First-principles data

Compound	Symmetry	Functional	Result
beta-BiI	-	PBE+D3(BJ)	volume of the unit cell 630.7 Å³; number of formula units Z 8
Cu3AgZn2Si2S8	P1	PBEsol	conventional cell volume 291.0 Å³; number of formula units Z 1
Cu₃Co₄Ru	No. 8	r2SCAN	cell volume V 185.3 Å³; number of formula units Z 2
YPdCd	No. 216	r2SCAN	unit cell volume (Z = 4) 291.6 Å³; volume per atom 24.30 Å³
LiZnGaGeP₂S₂	No. 81	HSE06	unit-cell volume (Z = 4) 642.2 Å³
FeAu₅	No. 65	HSE06	unit-cell volume (12 atoms) 205.6 Å³
ZrSnO₄	No. 88	MACE-MPA-0 (machine-learned potential)	conventional cell volume 286.5 Å³; number of formula units Z 4
Co5Ge2Si3	P4/mmm	SevenNet-0 (machine-learned potential)	unit cell volume 114.6 Å³; number of atoms in the cell 10; volume per atom 11.46 Å³
Hf2Ta5Ge2C6	R-3m	r2SCAN+rVV10	unit cell volume (hexagonal axes) 577.4 Å³; number of formula units Z 3
RbK2Tl2In2I7	I4/mmm	r2SCAN	unit-cell volume (Z = 2) 1248 Å³
ZrNbN2	P-6m2	PBEsol	volume of the unit cell (4 atoms) 44.16 Å³
Sr₂Ni₄GaGe	No. 11	PBEsol	unit cell volume 300.2 Å³; number of atoms in the cell 16; volume per atom 18.76 Å³
AlB2-type HfB2	P6/mmm	optB88-vdW	volume of the unit cell 29.94 Å³; number of atoms in the cell 3
La₂TeSeF₂	No. 38	PET-MAD-S 1.6 (machine-learned potential)	unit cell volume 273.6 Å³; number of formula units Z 2
CsK₅Mg₆F₁₈	No. 63	r2SCAN+rVV10	unit-cell volume (Z = 4) 1561 Å³
BaSrIn2Al2Te8	P422	PET-MAD-S 1.6+D3(BJ) (machine-learned potential)	cell volume V 499.2 Å³; number of formula units Z 1; volume per atom 35.66 Å³
Tl₄MnBr₆	No. 128	r2SCAN+U+rVV10	unit cell volume 676.5 Å³; number of atoms in the cell 22
CsCuCoBr5	P-1	r2SCAN+U+rVV10	unit cell volume (Z = 2) 469.4 Å³; volume per atom 29.34 Å³
Ta6SnPb	Pm-3	PBEsol	volume of the unit cell 147.8 Å³; number of atoms in the cell 8; volume per atom 18.47 Å³
BaAu2Bi4	Cmmm	r2SCAN+D3(BJ)	unit cell volume 413.5 Å³; number of atoms in the cell 14; volume per atom 29.54 Å³
PdAsP	No. 9	r2SCAN	unit cell volume 220.9 Å³; number of formula units Z 4
TlHg2AlCl4	P1	r2SCAN+rVV10	unit-cell volume (8 atoms) 227.4 Å³
Tl₃Lu₃WO₁₂	No. 146	r2SCAN	unit cell volume (hexagonal axes) 759.2 Å³; number of atoms in the cell 57; volume per atom 13.32 Å³
CoIn3	P42/mnm	PBE	volume of the unit cell 339.4 Å³; number of formula units Z 4
RuPt₂PdSi₄	No. 6	SevenNet-l3i5 (machine-learned potential)	unit cell volume (Z = 1) 120.3 Å³
Nb₄CN₃	No. 156	PBE	unit-cell volume 107.3 Å³; number of atoms in the cell 8
MoGe2	Fddd	r2SCAN	cell volume (Z = 8) 367.3 Å³; volume per atom 15.31 Å³
MnHg₂Sn₂	No. 69	MACE-MPA-0 (machine-learned potential)	unit-cell volume 496.3 Å³; number of atoms in the cell 20
inverse Heusler Ti₂FeGa	-	TM	unit cell volume 218.7 Å³; number of formula units Z 4; volume per atom 13.67 Å³
Sc₂AuAg₃	No. 99	PBEsol	cell volume 107.7 Å³; number of formula units Z 1
LiSi2As3	Cc	r2SCAN+rVV10	unit cell volume 507.6 Å³; number of atoms in the cell 24
TeO₂	No. 96	SevenNet-0 (machine-learned potential)	unit cell volume (12 atoms) 189.5 Å³